DFT results

We ran PBEsol on N3 Ti2 W1 [Immm, orthorhombic] and found that its unit-cell volume (Z = 2) is 114.1 Å³.
We ran r2SCAN on Co3 O8 Zn2 [P63mc, hexagonal] and found that its unit-cell volume (26 atoms) is 254.9 Å³ and its volume per atom is 9.802 Å³.
We ran MACE-MPA-0+D3(BJ) (machine-learned potential) on Ba1 Na1 Nb1 O6 Ti1 [F-43m, cubic] and found that its unit-cell volume is 511.2 Å³, its number of atoms in the cell is 40 and its volume per atom is 12.78 Å³.
We ran r2SCAN on RbTlIn2I2Cl2 [P2/m] and found that its unit-cell volume (8 atoms) is 322.7 Å³ and its volume per atom is 40.34 Å³.
We ran PBEsol on SnHfO4 [P-421m] and found that its unit-cell volume (12 atoms) is 147.7 Å³.
We ran LDA on Ba1 O1 [P63mc, hexagonal] and found that its unit-cell volume is 185.6 Å³, its number of formula units Z is 4 and its volume per atom is 23.20 Å³.
We ran SevenNet-l3i5 (machine-learned potential) on B4 Co1 Fe1 Mn2 [Pm, monoclinic] and found that its unit-cell volume (8 atoms) is 64.53 Å³ and its volume per atom is 8.067 Å³.
We ran r2SCAN on Cu1 Ga1 Hg1 Te4 Zn1 [I-4, tetragonal] and found that its unit-cell volume (Z = 2) is 471.8 Å³.
We ran r2SCAN on Al8 N3 P2 Sb3 [P3m1, trigonal] and found that its unit-cell volume is 292.7 Å³ and its number of atoms in the cell is 16.
When Al3 Hf2 Ti2 [P6/mmm, hexagonal] is calculated with PBEsol, the unit-cell volume is 120.6 Å³, the number of formula units Z is 1 and the volume per atom is 17.23 Å³.
When YCu5S4 [Cc] is calculated with r2SCAN+rVV10, the unit-cell volume is 667.6 Å³ and the number of formula units Z is 4.
We ran optB88-vdW on t-ZrO2 and found that its unit-cell volume is 68.59 Å³, its number of atoms in the cell is 6 and its volume per atom is 11.43 Å³.